DFT results

Formula	Symmetry	Theory	Result
Sc6FeAg2	Amm2	PBEsol	distance from iron to the furthest atom in its first coordination sphere 2.783 angstrom
Hf3InB	Pm-3m	optPBE-vdW	density of states N(E) averaged over approximately E_F ± 0.2 eV 0.507 states/eV per atom; shear modulus (VRH average) 84.04 GPa; modulus of elasticity (Hill average) 206.0 GPa; c11 277.5 GPa; c12 48.82 GPa; c44 68.26 GPa